DFT results

r²SCAN run on BaCu2O2 (space group I4_1/amd, No. 141) finished: elastic compliance sum S11 + S12 at 0 K = 11.4 1/TPa, compliance coefficient S13 (0 K) = -4.84 1/TPa, compliance coefficient S33 (0 K) = 10.6 1/TPa
r2SCAN+rVV10 run on wurtzite indium antimonide finished: elastic compliance sum S11 + S12 at 0 K = 10.2 1/TPa, compliance coefficient S13 (0 K) = -2.64 1/TPa, compliance coefficient S33 (0 K) = 12.4 1/TPa
r²SCAN run on lanthanum borogermanate (space group P3_1, No. 144) finished: elastic compliance sum S11 + S12 at 0 K = 4.40 1/TPa, compliance coefficient S13 (0 K) = -1.67 1/TPa, compliance coefficient S33 (0 K) = 5.07 1/TPa
r²SCAN run on Mg2SnSiN4 (space group I-42m, No. 121) finished: elastic compliance sum S11 + S12 at 0 K = 3.80 1/TPa, compliance coefficient S13 (0 K) = -1.81 1/TPa, compliance coefficient S33 (0 K) = 5.91 1/TPa
r²SCAN run on ZrCoSi (space group Pnma, No. 62) finished: compliance coefficient S11 (0 K) = 4.02 1/TPa, compliance coefficient S22 (0 K) = 6.74 1/TPa, compliance coefficient S33 (0 K) = 6.09 1/TPa, compliance coefficient S12 (0 K) = -0.54 1/TPa, compliance coefficient S13 (0 K) = -1.38 1/TPa, compliance coefficient S23 (0 K) = -3.30 1/TPa